Simulation summary

Q: What does MACE-MPA-0 (machine-learned potential) give for FeO (ferrous oxide) (Fm-3m)?
A: The unit cell volume (8 atoms) is 88.84 Å³.

Task: estimate the PBEsol result for Pd2CuZn (P-1).
Answer: unit cell volume (4 atoms) 54.19 Å³